With r2SCAN+rVV10, we obtain for NaGeSbTe3 [P3m1, #156] a total spin moment per formula unit of 0.00 μB.
With DFT-r2SCAN, we obtain for RbAu3Ga2 [Pnma] a total spin moment per formula unit of 0.00 μB.
Calculations on CoNiCu3 [Cm, #8] with DFT-HSE06 (remark: another spin order may be lower) yield a total spin moment per formula unit of 2.91 μB.
Calculations on KFe2As2 [I4/mmm, #139] with AM05 (remark: other calculations of this phase find no net moment) yield a total spin moment per formula unit of 1.4 μB.